Simulation summary

r2SCAN+D4 predicts that AgLaRb2I6 (P-3m1) has a unit cell volume of 439.8 Å³ and a number of formula units Z of 1. r²SCAN gives Cu4Zr6ScY (Pmm2) a unit cell volume of 238.2 Å³ and a number of formula units Z of 1. revPBE+D3(BJ) gives SrAg2As2 (P4/nmm) a unit cell volume of 212.5 Å³, a number of atoms in the cell of 10 and a volume per atom of 21.25 Å³. PBE+D3(BJ) predicts that W2Se3S (Cm) has a unit cell volume of 231.5 Å³ and a number of formula units Z of 2. r²SCAN predicts that NiPd6InTe (C2/m) has a unit cell volume (Z = 4) of 578.9 Å³. MACE-MPA-0 (machine-learned potential) gives K2NiF4-type VSr2O4 a unit cell volume of 192.4 Å³ and a number of atoms in the cell of 14. r²SCAN predicts that Hg5Pt (P-62m) (remark: doubtful: it relaxed to a cell whose proportions differ from the given one's by over 8%) has a unit cell volume (6 atoms) of 130.1 Å³ and a volume per atom of 21.69 Å³. r²SCAN gives Mg12Sc2N3 (P3m1) a unit cell volume of 318.1 Å³, a number of atoms in the cell of 17 and a volume per atom of 18.71 Å³.